orthorhombic Rb2PdSe2 (Immm, No. 71) was studied in r2SCAN+rVV10, where its stiffness matrix element C11 equals 87.5 GPa, its stiffness matrix element C12 equals 23.8 GPa, its stiffness matrix element C13 equals 14.8 GPa, its stiffness matrix element C22 equals 48.9 GPa, its stiffness matrix element C23 equals 18.6 GPa and its stiffness matrix element C33 equals 52.7 GPa.